First-principles data

When 3C-GaP is calculated with r²SCAN+SOC, the effective mass of electrons is 0.32 m_0. Experiment gives it an electron mass of 0.25 m_e (n-type, cyclotron mass, B along [100], pulsed-field cyclotron resonance).
We ran DFT-PBEsol on PtCu2Al (P-3m1, No. 164) and found that its lowest q = 0 optical phonon frequency ν_opt (minus sign if imaginary) is 74.82 1/cm, its phonon resistivity ρ_ph perpendicular to c at T = 300 K is 4.959 μΩ·cm, its e-ph resistivity at 300 K (I ∥ c) is 13.13 μΩ·cm, its dimensionless electron–phonon coupling λ_el-ph is 0.243 and its electron MFP at 300 K is 15.29 nm.
When Ba4CoO5 (P4/nmm) is calculated with PBE+U, the density is 5.94 g/cm^3.
When face-centered cubic Au (under biaxial strain of -1.5% in the (110) plane) is calculated with DFT-r2SCAN, the dimensionless electron–phonon coupling λ_el-ph is 0.208 and the electron MFP at 300 K is 30.96 nm. As measured, unstrained Au (Fm-3m) has an electron–phonon coupling constant of 0.13 (femtosecond pump-probe reflectivity).
We ran DFT-r2SCAN on Pb4Al2O7 (P-3m1, No. 164) and found that its effective mass of electrons is 0.49 m_0.
We ran DFT-r2SCAN on Ba2Ag3O4Br2 (I4/mmm, No. 139) and found that its first-step weight loss due to O2 release is 2.6 %.
When strontiofluorite (SrF2) (under biaxial strain of -1.5% in the (110) plane) is calculated with vdW-DF-cx, the hole conductivity effective mass (directional harmonic mean) is 2.056 m_0, the E_strain is 2.972 meV/atom and the average of the two in-plane principal stresses (tension taken as positive) is -2.048 GPa.
We ran DFT-PBE on MnScTaO5 (Cmc21) and found that its volume is 13.3 Å³/atom.
We ran DFT-r2SCAN on TiZr3N4 (P4/mmm, No. 123) (fixed HfZr3N4 cell) and found that its computed bandgap is 0.00 eV.
We ran PBE force theorem on CsFe2TeSe2 (Cmcm) (transition: Néel) and found that its paramagnetic Curie temperature θ_p (force theorem) is -1243 K, its energy width of the spin-wave dispersion within the force-theorem approach is 306 meV and its magnon velocity from the magnetic force theorem is 111.0 km/s.
When Li3MgPd2Si2 (P-4m2) is calculated with r²SCAN, from the optical spectrum, the Drude plasma frequency is 6.92 eV.
When Ni3HgN (Pm-3m, No. 221) is calculated with PBEsol+DMFT at 600 K with a fixed double counting, paramagnetic, the band gap of the paramagnetic state from DMFT is 0.0 eV, the m*/m_DFT from DMFT is 1.5, the DMFT electronic specific heat coefficient per formula unit is 9.1 mJ/(mol K²), the largest instantaneous local magnetic moment along one axis from DMFT is 1.02 Bohr magnetons and the maximum persistent local magnetic moment along one axis in the paramagnetic state (DMFT) is 0.1 Bohr magnetons.